Computed values

Compound, Space group, System, Method, Result
3C-SiC, F-43m, "C 1s core level, reference: graphite, in space group 194", r2SCAN, binding energy with respect to the top of the valence band 281.57 eV; core-level binding energy shift -2.83 eV; initial-state contribution to the binding energy shift -2.73 eV; final-state contribution to the core-level shift -0.11 eV
thoreaulite (O6SnTa2), -, O 1s core level, HSE06, binding energy with respect to the top of the valence band 528.32 eV